HSE06 run on NiCrV4O12 in #1 finished: calculated lowest direct bandgap = 1.54 eV
HSE06 run on (BF3)(PF3) in #1 finished: calculated lowest direct bandgap = 7.72 eV
HSE06 run on C14H8I2N4 in P21/c finished: calculated lowest direct bandgap = 3.12 eV, calculated band-gap energy (incl. SOC) = 2.85 eV, calculated minimum vertical band gap in the presence of SOC = 2.85 eV
HSE06 run on Mn3CrO6 in R-3 finished: calculated lowest direct bandgap = 2.10 eV
HSE06 run on C10H11NO8Zn in #4 finished: calculated lowest direct bandgap = 3.68 eV, calculated band-gap energy (incl. SOC) = 3.68 eV
HSE06 run on LiCdAsO4 in Cmcm finished: calculated lowest direct bandgap = 4.27 eV, calculated band-gap energy (incl. SOC) = 3.99 eV
r²SCAN+rVV10 run on Ba2CuNpS5 in #36 finished: calculated lowest direct bandgap = 0.62 eV, calculated band-gap energy (incl. SOC) = 0.28 eV
r²SCAN+rVV10 run on Ag2HgSnTe3S in #8 finished: calculated lowest direct bandgap = 0.26 eV, calculated band-gap energy (incl. SOC) = 0.12 eV
HSE06 run on MgHg2ZnTe4 in #82 finished: calculated lowest direct bandgap = 1.33 eV, calculated band-gap energy (incl. SOC) = 1.04 eV
HSE06 run on K2SrZrSe4 in P2/m finished: calculated lowest direct bandgap = 1.57 eV, calculated band-gap energy (incl. SOC) = 1.51 eV
HSE06 run on La4Mn3O12 in #64 finished: calculated lowest direct bandgap = 1.63 eV
HSE06 run on S in R-3 finished: calculated lowest direct bandgap = 3.04 eV
HSE06 run on RaPbTeO6 in #149 finished: calculated lowest direct bandgap = 3.24 eV, calculated band-gap energy (incl. SOC) = 3.14 eV, calculated minimum vertical band gap in the presence of SOC = 3.20 eV
r²SCAN run on La3BeCrS7 in #173 finished: calculated lowest direct bandgap = 1.54 eV
HSE06 run on Cr(NH3)4O(OH)·2H2O in #8 finished: calculated lowest direct bandgap = 3.67 eV
HSE06 run on ordered Cs0.5Li0.5Cl in #15 finished: calculated lowest direct bandgap = 6.67 eV, calculated band-gap energy (incl. SOC) = 6.64 eV
HSE06 run on Ba2Sr2MnFeWSbO12 in #77 finished: calculated lowest direct bandgap = 1.82 eV
HSE06 run on K3AsS4 in #62 finished: calculated lowest direct bandgap = 3.33 eV, calculated density = 2.27 g/cc, formation energy with respect to competing phases = -52 meV/atom
HSE06 run on AuHfN in #166 finished: calculated lowest direct bandgap = 0.73 eV, calculated band-gap energy (incl. SOC) = 0.00 eV
r²SCAN+U run on Ca3Mn2W2O12 in #1 finished: calculated lowest direct bandgap = 1.43 eV, calculated band-gap energy (incl. SOC) = 1.30 eV
HSE06 run on K4P4O12·2H2O in #2 finished: calculated lowest direct bandgap = 7.08 eV, calculated band-gap energy (incl. SOC) = 7.08 eV
HSE06 run on Ge(SO4)2 in C2/c finished: calculated lowest direct bandgap = 6.13 eV, calculated band-gap energy (incl. SOC) = 6.07 eV
HSE06 run on Cs2SrPuO4 in #10 finished: calculated lowest direct bandgap = 3.06 eV
HSE06 run on AlSe in #160 finished: calculated lowest direct bandgap = 2.94 eV
r²SCAN+rVV10 run on Sr6AsN2Cl3 in #12 finished: calculated lowest direct bandgap = 1.92 eV
r²SCAN run on Ge2WSe7 in #7 finished: calculated lowest direct bandgap = 1.29 eV
r²SCAN+rVV10 run on YBi2SbTe6 in #6 finished: calculated lowest direct bandgap = 1.00 eV
HSE06 run on AgCuZnSnTe4 in #82 finished: calculated lowest direct bandgap = 0.44 eV, calculated band-gap energy (incl. SOC) = 0.20 eV
HSE06 run on ordered Mg0.5Cd0.5Se in #115 finished: calculated lowest direct bandgap = 2.46 eV, calculated band-gap energy (incl. SOC) = 2.33 eV
HSE06 run on argutite (GeO2) finished: calculated lowest direct bandgap = 3.74 eV, calculated band-gap energy (incl. SOC) = 3.74 eV; vs expt.: band gap = 4.68 eV (rutile)
HSE06 run on AuInO2 in #166 finished: calculated lowest direct bandgap = 2.47 eV, calculated band-gap energy (incl. SOC) = 0.95 eV, calculated minimum vertical band gap in the presence of SOC = 2.27 eV
HSE06 run on Cs3Nd2ScTe6 in C2/m (remark: 4f levels left out) finished: calculated lowest direct bandgap = 2.37 eV, calculated band-gap energy (incl. SOC) = 1.49 eV, calculated minimum vertical band gap in the presence of SOC = 2.17 eV